Calculated properties

| Crystal | Space group | Method | Result |
|---|---|---|---|
| B2 cesium bromide | - | SCAN | volume of the conventional unit cell 79.56 Å³; number of formula units Z 1; volume per atom 39.78 Å³ |
| magnesium hafnium nitride (Mg6Hf9N16) | P2, no. 3 | HSE | unit cell volume (Z = 1) 358.7 Å³ |
| ordered Ga0.25In0.5Al0.25N | I-4, no. 82 | r²SCAN | unit-cell volume 208.7 Å³; number of atoms in the cell 16 |
| calcium magnesium antimonide (CaMg2Sb2) | P-3m1, no. 164 | r2SCAN+rVV10 | cell volume (5 atoms) 140.7 Å³; volume per atom 28.14 Å³ |
| InTa6C3Se6 | P-31m | r²SCAN | volume of the unit cell 318.2 Å³; number of atoms in the cell 16 |
| As2CdCo2O8 | Fddd, no. 70 | PBE+U | volume of the conventional unit cell 1394 Å³; number of atoms in the cell 104 |
| ordered KPbAs0.5P0.5 | R3m, no. 160 | GGA-PBEsol | volume of the unit cell (hexagonal axes, 18 atoms) 572.3 Å³ |
| Zr5Ta | P-62m | GGA-PBEsol | cell volume V (6 atoms) 129.4 Å³ |